Simulation summary

When Mo5C2 [C2/c] is calculated with r2SCAN, the E<sub>hull</sub> is 51 meV per atom, the crystal binding energy relative to isolated atoms is 6.26 eV per atom, the N(E<sub>F</sub>) is 0.60 per eV per atom, the γ<sub>band</sub> is 9.87 mJ/(mol K²) and the density is 9.23 g cm⁻³.

When Sc2Ti2O7 [C2/m] is calculated with r2SCAN, harmonic, the upper-to-lower edge frequency ratio of the lowest phonon band gap (r2SCAN, 1 if no gap) is 1.02, the zero-point energy (ZPE) calculated with r2SCAN is 72.0 meV per atom and the r2SCAN vibrational entropy at 298 K is 194 J/(mol K).

When BaPt3P3 [Pm-3n] is calculated with r2SCAN, the E<sub>hull</sub> is 96 meV per atom, the crystal binding energy relative to isolated atoms is 5.03 eV per atom, the N(E<sub>F</sub>) is 0.60 per eV per atom, the γ<sub>band</sub> is 9.94 mJ/(mol K²), the density is 9.37 g cm⁻³ and the formation enthalpy with spin-orbit coupling is -0.843 eV per atom.

We ran r2SCAN on CuSe<sub>2</sub>Y [C2/m] and found that its isochoric heat capacity C<sub>V</sub> at T = 50 K is 36.8 J/(mol K), its isochoric heat capacity C<sub>V</sub> at T = 100 K is 72.0 J/(mol K), its isochoric heat capacity C<sub>V</sub> at T = 200 K is 91.2 J/(mol K), its isochoric heat capacity C<sub>V</sub> at T = 298 K is 96.0 J/(mol K), its isochoric heat capacity C<sub>V</sub> at T = 600 K is 98.8 J/(mol K) and its isochoric heat capacity C<sub>V</sub> at T = 1000 K is 99.6 J/(mol K).

We ran r2SCAN on FeOSe [P2<sub>1</sub>/c] and found that its vibrational entropy S<sub>vib</sub> at T = 50 K is 7.2 J/(mol K), its vibrational entropy S<sub>vib</sub> at T = 100 K is 26.1 J/(mol K), its vibrational entropy S<sub>vib</sub> at T = 200 K is 61.5 J/(mol K), its vibrational entropy S<sub>vib</sub> at T = 298 K is 87.6 J/(mol K), its vibrational entropy S<sub>vib</sub> at T = 600 K is 137.1 J/(mol K) and its vibrational entropy S<sub>vib</sub> at T = 1000 K is 174.6 J/(mol K).

We ran r2SCAN on FePt<sub>9</sub>Zr<sub>2</sub> [P4/mmm] and found that its E<sub>hull</sub> is 3 meV per atom, its crystal binding energy relative to isolated atoms is 6.44 eV per atom, its N(E<sub>F</sub>) is 0.35 per eV per atom, its γ<sub>band</sub> is 9.7 mJ/(mol K²), its density is 17.53 g cm⁻³ and its formation enthalpy with spin-orbit coupling is -0.814 eV per atom.

When O<sub>6</sub>Sr<sub>2</sub>TaY [P2<sub>1</sub>/c] is calculated with r2SCAN, the isochoric heat capacity C<sub>V</sub> at T = 50 K is 41 J/(mol K), the isochoric heat capacity C<sub>V</sub> at T = 100 K is 101 J/(mol K), the isochoric heat capacity C<sub>V</sub> at T = 200 K is 171 J/(mol K), the isochoric heat capacity C<sub>V</sub> at T = 298 K is 204 J/(mol K), the isochoric heat capacity C<sub>V</sub> at T = 600 K is 236 J/(mol K) and the isochoric heat capacity C<sub>V</sub> at T = 1000 K is 244 J/(mol K).

We ran r2SCAN on RaZnAsF [P4/nmm] and found that its vibrational entropy S<sub>vib</sub> at T = 50 K is 22.4 J/(mol K), its vibrational entropy S<sub>vib</sub> at T = 100 K is 60.8 J/(mol K), its vibrational entropy S<sub>vib</sub> at T = 200 K is 117.6 J/(mol K), its vibrational entropy S<sub>vib</sub> at T = 298 K is 154.8 J/(mol K), its vibrational entropy S<sub>vib</sub> at T = 600 K is 223.2 J/(mol K) and its vibrational entropy S<sub>vib</sub> at T = 1000 K is 273.6 J/(mol K).

We ran PBEsol+DMFT on Nb<sub>10</sub>PbSn [C2/m] (-2.25% [100] uniaxial strain, lateral dimensions fixed) and found that its Sommerfeld coefficient γ is 27.65 mJ/(mol K²).

When CGeMn<sub>3</sub> [Cmcm] is calculated with r2SCAN, the E<sub>hull</sub> is 0.0 meV per atom, the crystal binding energy relative to isolated atoms is 4.39 eV per atom, the N(E<sub>F</sub>) is 0.37 per eV per atom, the γ<sub>band</sub> is 4.40 mJ/(mol K²) and the density is 7.01 g cm⁻³.

When V2GaN [P63/mmc] is calculated with PBEsol+DMFT, the Sommerfeld coefficient γ is 8.496 mJ/(mol K²).

We ran r2SCAN on Co3Sn4 [C2/m] and found that its E<sub>hull</sub> is 70 meV per atom, its crystal binding energy relative to isolated atoms is 3.82 eV per atom, its N(E<sub>F</sub>) is 0.49 per eV per atom, its γ<sub>band</sub> is 8.12 mJ/(mol K²), its density is 8.62 g cm⁻³ and its formation enthalpy with spin-orbit coupling is 0.072 eV per atom.